| crystal | symmetry | theory | result |
|---|---|---|---|
| Sr₁₆Cu₈O₂₃ | P1̄ | r²SCAN | 44 component of the elastic stiffness tensor in Voigt notation 62.1 GPa; 55 component of the elastic stiffness tensor in Voigt notation 57.6 GPa; 66 component of the elastic stiffness tensor in Voigt notation 60.1 GPa; 14 component of the elastic stiffness tensor in Voigt notation 8.8 GPa; 15 component of the elastic stiffness tensor in Voigt notation 15.1 GPa; 16 component of the elastic stiffness tensor in Voigt notation -9.1 GPa |
| In(101) on TiSi2(111) (C49 structure) | - | r2SCAN+rVV10 | work of separation (WoS) 1.39 J/m^2; work of adhesion (limited to the metal's work of cohesion) 1.03 J/m^2; contact angle (CA) 0 °; interface distance d_int 1.99 Å |